DFT results

With r2SCAN, we obtain for tetragonal EuAu5Ga (space group I-4m2) a magnetic moment on the europium atom of 6.76 μB.
Calculations on CaMg2As2 (0001) [P-3m1] on GdNbO4 (010) [C2/c] with r2SCAN+rVV10 yield a work of separation of 0.745 J/m², a minimum atom–atom distance between film and substrate of 2.05 Å and an interface dipole Δ of 0.223 eV.
Calculations on FeNb4V3Se20 (space group Pm) with r2SCAN+rVV10 yield a mean atoms-in-molecules (AIM) charge on Fe of 0.99 e, a mean atoms-in-molecules (AIM) charge on Nb of 1.65 e, a mean atoms-in-molecules (AIM) charge on V of 1.39 e and a mean atoms-in-molecules (AIM) charge on Se of -0.59 e.
Calculations on monoclinic Sr2EuOsO6 (space group P21/c) with r2SCAN yield an E_hull of 0.0 meV/atom, a cohesive energy per atom of 5.65 eV atom⁻¹, a theoretical density of 7.19 g/cm^3 and a formation energy E_f calculated with spin–orbit coupling (SOC) of -2.564 eV atom⁻¹.
With r2SCAN, we obtain for orthorhombic Cs2UAs2O9 (space group Pmmn) an average Bader volume of Cs of 37.5 Å3, an average Bader volume of U of 15.2 Å3, an average Bader volume of As of 8.6 Å3 and an average Bader volume of O of 18.0 Å3.
With r2SCAN+rVV10, we obtain for monoclinic Rb3Ba2USe6 (space group C2/m) a U 5f-band center vs. VBM (occupied states) of -0.52 eV, a number of electrons in occupied 4p states per Se atom of 5.0 and a Se 4p-band center vs. VBM (occupied states) of -1.17 eV.
Calculations on orthorhombic AsNiO3 (space group Pnma) with HSE06 (remark: not the ground state) yield a magnetization M of 0.20 Bohr magnetons per atom.
Calculations on orthorhombic YSO (space group Cmce) (same cell size and shape as LaSO) with HSE06 yield a calculated Eg (direct) of 2.820 eV.
Calculations on iron incorporated on the magnesium sublattice in orthorhombic Mg2GaSbN4 (space group Pmn21) with HSE06 yield a (1+/0) donor level above the valence band of 1.92 eV and a (1+/0) donor level below the conduction band of 0.72 eV.
Calculations on tetragonal Mn2TaAl (space group P4/mmm) with r2SCAN yield an unscreened Drude ħω_p of 4.44 eV, a smallest principal value of unscreened ħω_p of 4.10 eV, a lowest plasmon energy ħω_pl of 19.62 eV, a solar-weighted absorptance of an optically thick sample of 46 %, a light transmittance τv of a 10 nm layer of 26 % and a hyperbolic window width of 0.00 eV.
Calculations on holes in tetragonal ZnAl2GeN4 (space group I-42m) with r2SCAN with spin–orbit coupling yield a Seebeck coefficient at 600 K and a carrier concentration of 1e+18 cm⁻³ of 788 uV/K, a Seebeck coefficient at 600 K and a carrier concentration of 1e+19 cm⁻³ of 590 uV/K, a Seebeck coefficient at 600 K and a carrier concentration of 1e+20 cm⁻³ of 394 uV/K and a Seebeck coefficient at 600 K and a carrier concentration of 1e+21 cm⁻³ of 213 uV/K.
Calculations on Si on Zr's site next to Y on Zr's site in monoclinic ZrO2 (space group P21/c) with HSE06 (remark: some electrons of Si_Zr–Y_Zr(-3) may be the host's own; shallow levels aren't counted) yield a lowest charge at which the defect is stable of -3 e.
With HSE06 with spin–orbit coupling, we obtain for the GaAs1−xPx (x = 0.875)–GaP heterointerface (substrate: GaP(001)) a CBO (GaP relative to GaAs0.125P0.875) of 0.008 eV, a VBO (GaAs0.125P0.875 relative to GaP) of 0.116 eV, a calculated energy gap of GaAs0.125P0.875 of 2.095 eV and a calculated energy gap of GaP of 2.218 eV.
With r2SCAN+rVV10, we obtain for amorphous Hf0.68Zr0.17Al0.1Si0.05OxNy (N/(N+O) = 0.2) (remark: a learned potential made the glass) a mass per unit volume of 8.12 g/cm^3.
Calculations on SrZnAl2 (space group Cmcm) with r2SCAN yield a principal component of the electric field gradient at the strontium site of 4.47 ×10²¹ V/m², a Sr quadrupolar asymmetry parameter ηQ of 0.71, an absolute value of eQV_zz/h at the strontium nucleus of 33.0 MHz, a highest Sr NQR frequency of 5.27 MHz, a principal component of the electric field gradient at the zinc site of -2.25 ×10²¹ V/m² and a Zn quadrupolar asymmetry parameter ηQ of 0.61.
Calculations on monoclinic Na2CuMnO4 (space group P2/m) with r2SCAN+U yield a dNN(Cu–O) of 1.86 Å, a dNN(Mn–O) of 1.91 Å and a dNN(Na–O) of 2.32 Å.
With r2SCAN+rVV10, we obtain for monoclinic Cs2Na2CeS4 (space group C2/m) a S 3p-band center vs. VBM (occupied states) of -0.98 eV.
With r2SCAN, we obtain for rhombohedral Sc8P3NS3 (space group R-3m) an average Bader volume of Sc of 12.0 Å3, an average Bader volume of P of 28.4 Å3, an average Bader volume of N of 16.4 Å3 and an average Bader volume of S of 26.4 Å3.
Calculations on rhombohedral TiV3Se8 (space group R-3m) with r2SCAN+rVV10 yield an elastic modulus c11 of 112 GPa, an elastic modulus c12 of 34.9 GPa, an elastic modulus c13 of 12.9 GPa, an elastic modulus c33 of 43.5 GPa, an elastic modulus c44 of 8.1 GPa and an elastic modulus c14 of 0.4 GPa.
Calculations on the (100) surface of tetragonal CaAu4Al8Si (space group P4mm) (CaAu2Al4-terminated, with Au2Al4Si beneath) with r2SCAN yield a work function Φ of 4.22 eV.
Calculations on trigonal FeNiGa (space group P3m1) with r2SCAN yield a lightness (L*) of 76, a colour parameter a* of 1, a b* value of 6 and a metric chroma C*ab of 6.
Calculations on orthorhombic Sr2ZnAs2 (space group Cmc21) with HSE06 with spin–orbit coupling yield an intrinsic charge-carrier density (ni, 600 K) of 2.4e+14 cm^-3 and an intrinsic charge-carrier density (ni, 900 K) of 2.2e+16 cm^-3.
Calculations on monoclinic Tl3RhPa2Se6 (space group C2/m) with r2SCAN+rVV10 yield a volume per atom of 25.4 Å^3/atom.
With r2SCAN with spin–orbit coupling, we obtain for mobile electrons in tetragonal ZnInAlSe4 (space group I-4) a maximum power factor per unit relaxation time (PF/τ) at 300 K of 3.1 ×10¹⁰ W/(m K² s), a maximum power factor per unit relaxation time (PF/τ) at 600 K of 11 ×10¹⁰ W/(m K² s) and a maximum power factor per unit relaxation time (PF/τ) at 900 K of 23 ×10¹⁰ W/(m K² s).